Compound, Space group, System, Method, Remark, Result
Ga₂Ca₂O₅, No. 46, -, DFT-r2SCAN, signs depend on the cell's orientation, ions' part of the Pockels coefficient (r33) -1.99 pm/V; ions' part of the Pockels coefficient (r13) 0.55 pm/V; ions' part of the Pockels coefficient (r51) 0.52 pm/V; ions' part of the Pockels coefficient (r23) 0.33 pm/V; ions' part of the Pockels coefficient (r42) 0.17 pm/V
CoRbO₂, No. 194, -, HSE06+BSE, -, energy of the lowest bright exciton 3.595 eV
C₄H₁₂Cl₂CuN₂₀, No. 104, -, r²SCAN+rVV10, -, nearest neighbours (N–H) 1.01 Å; nearest neighbours (N–N) 1.28 Å; nearest neighbours (C–N) 1.33 Å; nearest neighbours (Cu–N) 2.00 Å; nearest neighbours (H–Cl) 2.16 Å; nearest neighbours (Cu–Cl) 2.57 Å
alpha-Al2O3, R-3c, C on Al's site next to Y on Al's site, DFT-HSE06, C_Al–Y_Al(-5) can rearrange into a lower defect; C_Al–Y_Al(-5) has rearranged away from the named sites; the host may rearrange around C_Al–Y_Al(-5); C_Al–Y_Al(-5) may not be converged, net spin moment (charge -5) 0 μB